When RbScS2 [P63/mmc] (at the lattice parameters of CsScS2) is calculated with GGA-PBEsol, the hole mass (harmonic mean over directions) is 0.558 m_e.